compound  space group  case  theory  result
BaCa3Al8  P3m1  -  r²SCAN  formation energy -0.29 eV per atom
Sc<sub>2</sub>WO<sub>6</sub>  P4<sub>2</sub>/mnm  N substitutional on O, site 8j at 0.31 0.31 0.35, in the growth that favours it most  r2SCAN with HSE06 band edges  formation energy in the 0 charge state with the Fermi level at the valence band maximum 3.18 eV; formation energy in the -1 charge state with the Fermi level at the valence band maximum 4.40 eV
CaSbF<sub>5</sub>  P2<sub>1</sub>/c  121Sb Mössbauer spectrum  r²SCAN  δ<sub>IS</sub> (Sb, rel. to InSb) -7.11 mm/s; quadrupolar coupling constant at the Sb nucleus 12.86 mm/s; principal EFG component V<sub>zz</sub> at the Sb site -29.3 ×10²¹ V/m²; asymmetry parameter of the electric field gradient at Sb 0.19
GaAlBP<sub>3</sub>  Cm  -  r²SCAN  average volume per atom 17.2 A^3/atom